Computed values

Within DD-RSH-CAM, F_Se in SrCuSbOSe2 (P21/m, No. 11) (Wyckoff position 2e at (0.58, 0.25, 0.71)) is found to have a (-1/+1) charge transition level above the VBM of 1.23 eV, a (-1/+1) charge transition level below the CBM of 0.88 eV, a (-2/-1) charge transition level below the CBM of 0.32 eV, a (-3/-2) charge transition level above the VBM of 1.86 eV and a (-3/-2) charge transition level below the CBM of 0.25 eV. Nb_V in α-V2O5 (Pmmn, No. 59) was studied in HSE06 hybrid DFT, where its (+2/+3) charge transition level above the VBM equals 0.95 eV, its (+2/+3) charge transition level below the CBM equals 2.43 eV, its (0/+2) charge transition level above the VBM equals 1.01 eV and its (0/+2) charge transition level below the CBM equals 2.36 eV. Ti on Al's site in AgAlSiSe4 (I-4) was studied in HSE06 hybrid DFT, where its (0/+1) charge transition level above the VBM equals 0.65 eV, its (0/+1) charge transition level below the CBM equals 2.28 eV, its (-1/0) charge transition level above the VBM equals 1.97 eV and its (-1/0) charge transition level below the CBM equals 0.97 eV. Within HSE06 hybrid DFT, Ge_Zn in ordered ZnGe0.5Si0.5P2 (I-4, No. 82) (2a (0, 0, 0)) (remark: further charges may be stable) is found to have a (+1/+2) charge transition level above the VBM of 1.28 eV, a (+1/+2) charge transition level below the CBM of 0.61 eV, a (0/+1) charge transition level above the VBM of 1.52 eV and a (0/+1) charge transition level below the CBM of 0.36 eV. Be_B in CaGaO(BO3) (Ccc2, No. 37) was studied in r2SCAN with HSE06 band edges, where its (+1/+2) charge transition level above the VBM equals 0.82 eV, its (+1/+2) charge transition level below the CBM equals 5.03 eV, its (0/+1) charge transition level above the VBM equals 1.45 eV, its (0/+1) charge transition level below the CBM equals 4.41 eV, its (-1/0) charge transition level above the VBM equals 1.67 eV and its (-1/0) charge transition level below the CBM equals 4.19 eV. Within HSE06 hybrid DFT, Y_Al in amorphous Al2SiO5 (site average) (remark: this method failed its lab check; a learned potential made the glass; HSE06 spreads holes too much in silica) is found to have a (0/+1) charge transition level above the VBM of 0.53 eV and a (0/+1) charge transition level below the CBM of 5.21 eV. Within r2SCAN+rVV10 with HSE06 band edges, V_Te in rock-salt PbTe (remark: further charges may be stable) is found to have a (0/+2) charge transition level above the VBM of 0.69 eV and a (0/+2) charge transition level below the CBM of 0.46 eV. Within HSE06 hybrid DFT, Br_Se in Ge4Se9 (Pca21, No. 29) (4a (0.15, 0.34, 0.48)) (remark: further charges may be stable) is found to have a (-1/+1) charge transition level above the VBM of 1.38 eV and a (-1/+1) charge transition level below the CBM of 0.98 eV. V_Sc in Sc2O2S (P63/mmc, No. 194) was studied in HSE06 hybrid DFT, where its (-3/+1) charge transition level above the VBM equals 0.97 eV and its (-3/+1) charge transition level below the CBM equals 2.21 eV. Within PBE0, S_O-Cu_Zn in B4 ZnO (remark: Cu_Zn–S_O can rearrange into a lower defect) is found to have a (+1/+2) charge transition level above the VBM of 0.77 eV and a (0/+1) charge transition level above the VBM of 0.86 eV. F_O in Ge(SO3)2 (P21/c, No. 14) (Wyckoff position 4e at (0.3, 0.72, 0.59)) was studied in DD-RSH-CAM, where its (0/+1) charge transition level above the VBM equals 3.55 eV, its (0/+1) charge transition level below the CBM equals 3.72 eV, its (-1/0) charge transition level above the VBM equals 5.64 eV and its (-1/0) charge transition level below the CBM equals 1.63 eV. Within r2SCAN with HSE06 band edges, Mo on Er's site in ErMoO4F (P21/c) (remark: further charges may be stable; 4f levels left out) is found to have a (+2/+3) charge transition level above the VBM of 1.54 eV, a (+2/+3) charge transition level below the CBM of 3.70 eV, a (+1/+2) charge transition level above the VBM of 2.49 eV, a (+1/+2) charge transition level below the CBM of 2.75 eV, a (0/+1) charge transition level above the VBM of 3.02 eV and a (0/+1) charge transition level below the CBM of 2.22 eV.